| crystal | symmetry | theory | result |
|---|---|---|---|
| LuZrPtAu3 | Cm | GGA-PBE | conventional cell volume (Z = 2) 231.5 Å³ |
| monoclinic C3 Cd1 Mg2 N6 | C2/m, no. 12 | GGA-PBEsol | unit cell volume (Z = 2) 277.2 Å³ |
| beta-Zn₃(PO₄)₂ | P2₁/c, no. 14 | r2SCAN+rVV10 | cell volume V 581.4 Å³; number of formula units Z 4; volume per atom 11.18 Å³ |
| rhombohedral Cs1 S2 Y1 | R-3m, no. 166 | OFR2 | unit cell volume (hexagonal axes) 337.6 Å³; number of atoms in the cell 12 |
| hexagonal In2 Mg6 Zn1 | P-62m, no. 189 | DFT-LDA | unit cell volume 184.1 Å³; number of formula units Z 1 |
| MoMnO4 | Cmmm | PET-OMat-S (machine-learned potential) | volume of the conventional unit cell (12 atoms) 137.8 Å³ |
| 10H-ZnS | - | Stillinger-Weber (force field) | volume of the unit cell 395.0 Å³; number of formula units Z 10; volume per atom 19.75 Å³ |
| rhombohedral C1 Eu1 O3 | R32, no. 155 | r2SCAN+rVV10 | volume of the conventional unit cell (hexagonal axes, Z = 3) 211.1 Å³ |
| tetragonal Au2 Cu1 Zn1 | I-4m2, no. 119 | HSEsol | cell volume V (Z = 2) 119.0 Å³ |
| NiPt2Ag | R-3m | r²SCAN | unit cell volume (hexagonal axes, Z = 3) 177.4 Å³ |
| LaGaAl | P63/mmc | rVV10 | unit cell volume 149.9 Å³; number of formula units Z 2; volume per atom 24.98 Å³ |
| trigonal Al2 C1 S1 | P3m1, no. 156 | GGA-PBEsol | cell volume 61.58 Å³; number of formula units Z 1 |